1. monoclinic MgO4Ti2 in P21, monoclinic: r2SCAN+U unit-cell volume (Z = 2) 153.4 Å³, volume per atom 10.96 Å³
2. monoclinic Ge2O6Th in C2/m, monoclinic: r2SCAN unit cell volume 222.7 Å³, number of formula units Z 2
3. trigonal Al4BGaSb6 in P3m1, trigonal: PBEsol unit cell volume 327.9 Å³, number of formula units Z 1, volume per atom 27.32 Å³
4. orthorhombic BrF5 in Cmc21, orthorhombic: PET-OMat-S+D3(BJ) (machine-learned potential) (remark: doubtful: it relaxed to a cell whose proportions differ from the given one's by over 8%) unit cell volume (24 atoms) 380.4 Å³
5. hexagonal Cu3Ta2Ti2 in P6/mmm, hexagonal: PBE volume of the conventional unit cell 104.0 Å³, number of atoms in the cell 7
6. tetragonal Al2CaRh2 in P4/mbm, tetragonal: PET-MAD-S 1.6 (machine-learned potential) unit cell volume (Z = 2) 160.9 Å³
7. tetragonal Na2S in P42/mnm, tetragonal: PBEsol+D3(BJ) conventional cell volume (6 atoms) 156.1 Å³
8. In2NP in Cm: PET-OMat-S (machine-learned potential) unit cell volume (Z = 6) 498.5 Å³
9. trigonal Al4S2SeTe in P3m1, trigonal: r2SCAN+D3(BJ) cell volume V 197.8 Å³, number of formula units Z 1
10. orthorhombic CdMgO4Zn2 in Cmmm, orthorhombic: HSE06 unit cell volume (16 atoms) 168.7 Å³
11. orthorhombic Ag2CaSn in Pmmn, orthorhombic: PBEsol volume of the unit cell (8 atoms) 169.6 Å³
12. tetragonal Ru2TaTi in P4/mmm, tetragonal: PET-MAD-S 1.6 (machine-learned potential) volume of the unit cell 61.02 Å³, number of formula units Z 1
13. orthorhombic Se3W in Imma, orthorhombic: LDA volume of the unit cell (Z = 4) 358.2 Å³
14. monoclinic Pb6Se7Sn2Te in Pm, monoclinic: LDA cell volume (16 atoms) 437.0 Å³
15. NiPtSi4 in P4/mmm: MACE-MPA-0 (machine-learned potential) unit-cell volume (6 atoms) 89.87 Å³
16. orthorhombic N2TaW in Pmc21, orthorhombic: PBE cell volume V (Z = 2) 85.17 Å³
17. trigonal GeO8Si2W in P3m1, trigonal: r2SCAN cell volume (Z = 1) 243.4 Å³
18. orthorhombic LaPd5 in Cmmm, orthorhombic: MACE-MPA-0 (machine-learned potential) volume of the unit cell (Z = 2) 229.7 Å³
19. tetragonal CuHfNi in I4mm, tetragonal: MACE-MPA-0 (machine-learned potential) volume of the unit cell 89.35 Å³, number of formula units Z 2
20. θ-Al2O3 in C2/m, monoclinic: r2SCAN unit cell volume 187.4 Å³, number of atoms in the cell 20
21. tetragonal Hf3PoTeTi in P4mm, tetragonal: r2SCAN+D4 conventional cell volume (6 atoms) 149.0 Å³
22. rhombohedral AsCdLuS in R3m, rhombohedral: HSE06 unit cell volume (hexagonal axes) 347.9 Å³, number of atoms in the cell 12
23. hcp Al in P63/mmc, hexagonal: LDA conventional cell volume 31.96 Å³, number of atoms in the cell 2
24. Sb5Te4 in P-3m1: r2SCAN+rVV10 unit-cell volume (9 atoms) 284.4 Å³, volume per atom 31.60 Å³
25. tetragonal AlCu4 in I4/m, tetragonal: r2SCAN conventional cell volume 119.3 Å³, number of formula units Z 2
26. double perovskite CaO6Sr2W in P21/c, monoclinic: HSE06+D3 conventional cell volume (20 atoms) 268.8 Å³
27. triclinic GeSi7Ti4 in P-1, triclinic: r2SCAN cell volume 345.8 Å³, number of formula units Z 2
28. cubic Al3GaN4 in P-43m, cubic: PBEsol unit-cell volume 85.57 Å³, number of formula units Z 1
29. orthorhombic Bi2Se7Sr2 in Imma, orthorhombic: PBEsol conventional cell volume 1312 Å³, number of formula units Z 4
30. orthorhombic CuS5SbSr2 in Cmc21, orthorhombic: r2SCAN volume of the conventional unit cell (Z = 4) 832.0 Å³, volume per atom 23.11 Å³
31. rhombohedral Al4Ir2LaPd in R-3m, rhombohedral: PBEsol cell volume (hexagonal axes) 415.2 Å³, number of formula units Z 3
32. HgTeWO6 in P-421m: PET-OMAD-S (machine-learned potential) cell volume 256.0 Å³, number of atoms in the cell 18